Calculated properties

Li2PdBr6 [R-3] by r2SCAN+D3(BJ) => unit cell volume (hexagonal axes, Z = 3) 665.6 Å³
V2W3N5 [P-6m2] by r²SCAN => unit cell volume (Z = 1) 95.62 Å³
Ag3In3AuSb [Pmm2] by PET-OMAD-S (machine-learned potential) => unit cell volume 167.8 Å³, number of formula units Z 1, volume per atom 20.98 Å³
L10 PdPt [P4/mmm] by LDA => unit cell volume (2 atoms) 28.90 Å³
Cs2CaH4 [I4/mmm] by MACE-MPA-0+D3(BJ) (machine-learned potential) => unit cell volume 311.8 Å³, number of formula units Z 2
YCoSn [Pnma] by r²SCAN => unit cell volume (Z = 4) 252.8 Å³, volume per atom 21.07 Å³
Al2Ga6TeS5Se2 [Cm] by rev-vdW-DF2 => unit cell volume 762.2 Å³, number of atoms in the cell 32
NpRh2Si2 [I4/mmm] by r²SCAN => unit cell volume 166.2 Å³, number of formula units Z 2, volume per atom 16.62 Å³
Au2AgZn [P4/mmm] by AM05 => unit cell volume 64.02 Å³, number of formula units Z 1, volume per atom 16.00 Å³
W7Mo24Cr [Fm-3m] by r²SCAN => unit cell volume (128 atoms) 1996 Å³
SnRuSe [Pmn2_1] by r2SCAN+rVV10 => unit cell volume (Z = 2) 116.8 Å³
Y3Ag2Al [P4/mmm] by SevenNet-l3i5 (machine-learned potential) => unit cell volume 144.4 Å³, number of atoms in the cell 6
NpSe2Cl2 [C2/m] by r2SCAN+rVV10 => unit cell volume 558.8 Å³, number of formula units Z 4
La2TeSeO6F2 [P1] by PBEsol => unit cell volume (Z = 1) 228.5 Å³
K2ZrAs2S6 [P-3] by r2SCAN+rVV10 => unit cell volume 279.6 Å³, number of formula units Z 1
CaC2-II [C2/c] by PBEsol => unit cell volume (Z = 4) 186.2 Å³, volume per atom 15.52 Å³
Hf4SnS5Se5 [P3m1] by rVV10 => unit cell volume (15 atoms) 367.4 Å³, volume per atom 24.49 Å³
Cd2SeS [Pmn2_1] by r²SCAN => unit cell volume 217.0 Å³, number of formula units Z 2
layered perovskite Sr2TiO4 by BEEF-vdW => unit cell volume 196.6 Å³, number of atoms in the cell 14, volume per atom 14.04 Å³
α-Co2Si by PET-OMat (a learned potential that was trained on PBE), at its own relaxed structure and not DFT's => unit cell volume (12 atoms) 127.8 Å³
Cs2RuF2I3Br [Fmm2] by SevenNet-0 (machine-learned potential) (remark: doubtful: it relaxed to a cell whose proportions differ from the given one's by over 8%) => unit cell volume (Z = 4) 1346 Å³, volume per atom 37.39 Å³
KMoCl4 [R3] by r²SCAN => unit cell volume (hexagonal axes) 1549 Å³, number of formula units Z 9, volume per atom 28.69 Å³
RbSnInCl6 [P312] by HSE06 => unit cell volume 312.2 Å³, number of atoms in the cell 9
B20 ReSi by PBEsol => unit cell volume (8 atoms) 107.7 Å³
MgAg2GeSe4 [I-42m] by r²SCAN => unit cell volume (16 atoms) 413.5 Å³, volume per atom 25.84 Å³
Sr2Mg3Rh2 [C2/m] by r²SCAN => unit cell volume 336.7 Å³, number of formula units Z 2
ZnAlAsSe [Pmn21] by r2SCAN+rVV10 => unit cell volume 180.4 Å³, number of formula units Z 2
InTe [R3m] by PBEsol+D3(BJ) => unit cell volume (hexagonal axes) 401.1 Å³, number of formula units Z 6
Ca7HgTa32O88 [P312] by r²SCAN => unit cell volume (Z = 1) 1649 Å³
BeC2 [P42/mnm] by r2SCAN+rVV10 => unit cell volume 57.58 Å³, number of formula units Z 2
rutile HfO2 by SevenNet-l3i5 (machine-learned potential) => unit cell volume (Z = 2) 76.34 Å³
PdWF8 [Cmcm] by r2SCAN+U+rVV10 => unit cell volume (Z = 4) 600.0 Å³